Calculated properties

r²SCAN+rVV10 run on ordered SiTe0.5S0.5 in P2_1/m finished: volume of the unit cell (8 atoms) = 197.9 Å³
PET-OMAD-S+D3(BJ) (machine-learned potential) run on SnWO5 in I4mm finished: volume of the unit cell = 257.3 Å³, number of formula units Z = 2, volume per atom = 18.38 Å³
PET-OMAD-S (machine-learned potential) run on ZnInGe in F-43m finished: volume of the unit cell = 265.3 Å³, number of atoms in the cell = 12, volume per atom = 22.11 Å³
PBE+D3(BJ) run on alpha-As finished: volume of the unit cell (hexagonal axes, 6 atoms) = 126.0 Å³
r2SCAN run on W2CrO9 in Cmmm finished: volume of the unit cell (24 atoms) = 340.0 Å³
r2SCAN run on Zr7Ta2N9 in Fm-3m finished: volume of the unit cell (216 atoms) = 2525 Å³, volume per atom = 11.69 Å³
PBEsol run on KSrBi2O6 in I-42m finished: volume of the unit cell = 299.0 Å³, number of formula units Z = 2, volume per atom = 14.95 Å³
TM run on La2Pt5Si2 in P4/mmm finished: volume of the unit cell = 163.2 Å³, number of formula units Z = 1, volume per atom = 18.14 Å³
r2SCAN run on Tl2SnGeCl6 in Pm finished: volume of the unit cell = 302.0 Å³, number of atoms in the cell = 10
r²SCAN+rVV10 run on SiSO4 in C2 finished: volume of the unit cell (Z = 26) = 2521 Å³, volume per atom = 16.16 Å³
r2SCAN run on GdLuY2RuBr5 in P42/nnm finished: volume of the unit cell (80 atoms) = 2370 Å³
PW91 run on WNi2Al in Fm-3m finished: volume of the unit cell = 206.7 Å³, number of atoms in the cell = 16
r2SCAN run on SrPtZn2Al in Imm2 finished: volume of the unit cell (Z = 2) = 201.2 Å³
r2SCAN run on CsGaP in Immm finished: volume of the unit cell (Z = 4) = 397.3 Å³
PBE+D3(BJ) run on ordered MoSe1.5Te0.5 in P3m1 finished: volume of the unit cell (6 atoms) = 124.6 Å³, volume per atom = 20.76 Å³
r2SCAN run on stannite Cu2HgSnSe4 in I-42m finished: volume of the unit cell = 394.9 Å³, number of formula units Z = 2
r2SCAN run on Sr4TiN4 in P-1 finished: volume of the unit cell (18 atoms) = 330.7 Å³
PBEsol run on PbSi4O9 in P-6c2 finished: volume of the unit cell = 336.9 Å³, number of formula units Z = 2
PBEsol run on Sb2VFeO6 in R3 (remark: not the ground state) finished: volume of the unit cell (hexagonal axes) = 370.2 Å³, number of atoms in the cell = 30
HSE12s run on Ca3Fe2PbO9 in P-3m1 (remark: doubtful: it relaxed to a cell whose proportions differ from the given one's by over 8%) finished: volume of the unit cell (Z = 1) = 179.8 Å³
PET-OMat-S (machine-learned potential) run on VAu in R-3m finished: volume of the unit cell (hexagonal axes, 6 atoms) = 94.35 Å³, volume per atom = 15.73 Å³
SevenNet-l3i5 (machine-learned potential) run on Rb2OsO2F4 in C2/m finished: volume of the unit cell (Z = 2) = 312.2 Å³
SevenNet-0 (machine-learned potential) run on NbTi3O8 in C222 finished: volume of the unit cell (Z = 2) = 293.2 Å³
r²SCAN+rVV10 run on NbSBr in I-4m2 finished: volume of the unit cell = 537.4 Å³, number of atoms in the cell = 24